Computed values

Formula; Space group; Theory; Remark; Result
CuAlAs2P2; C2; MACE-MPA-0 (machine-learned potential); -; unit cell volume (Z = 2) 233.4 Å³
Fe; I4/mmm; CHGNet 0.3.0 (machine-learned potential); -; "unit cell volume 21.30 Å³; number of atoms in the cell 2"
L12 MnNi3; Pm-3m; DFT-PBEsol; -; unit cell volume (4 atoms) 43.05 Å³
Pd2NiAl; I4/mmm; DFT (r2SCAN); -; "unit cell volume 107.0 Å³; number of formula units Z 2"
HfIrSb; P-42m; vdW-DF3-opt2; -; "unit cell volume (Z = 4) 256.4 Å³; volume per atom 21.37 Å³"
ZrSeTe; C2/m; r²SCAN+D3(BJ); -; "unit cell volume (12 atoms) 341.5 Å³; volume per atom 28.46 Å³"
Mo2C; P-3m1; DFT-PBEsol; -; "unit cell volume 36.84 Å³; number of formula units Z 1"
Ag3AsS4; Pmn21; PET-MAD-S 1.6+D3(BJ) (machine-learned potential); -; "unit cell volume 347.4 Å³; number of atoms in the cell 16; volume per atom 21.72 Å³"
Hf2SnO6; P21/c; r²SCAN+rVV10; -; "unit cell volume 417.6 Å³; number of atoms in the cell 36"
SrFe2Sb2; P-3m1; PET-OMat-S (machine-learned potential); -; "unit cell volume 120.7 Å³; number of atoms in the cell 5; volume per atom 24.13 Å³"
Ca2N; R-3m; CHGNet 0.3.0 (machine-learned potential); doubtful: it relaxed to a cell whose proportions differ from the given one's by over 8%; "unit cell volume (hexagonal axes) 242.2 Å³; number of atoms in the cell 9"
BiSbCl8; P-1; rev-vdW-DF2; -; unit cell volume (Z = 2) 632.8 Å³
Cu5NiAl6; P2/m; MACE-MPA-0 (machine-learned potential); doubtful: it relaxed to a cell whose proportions differ from the given one's by over 8%; "unit cell volume (Z = 1) 156.9 Å³; volume per atom 13.08 Å³"
HfPd9Sn2; P4/mmm; DFT (r2SCAN); -; "unit cell volume (12 atoms) 191.3 Å³; volume per atom 15.94 Å³"
LuAuSn; F-43m; DFT (r2SCAN); -; "unit cell volume 288.4 Å³; number of formula units Z 4; volume per atom 24.03 Å³"
Pb4GeTe5; I4; r²SCAN+rVV10; -; unit cell volume (Z = 2) 658.4 Å³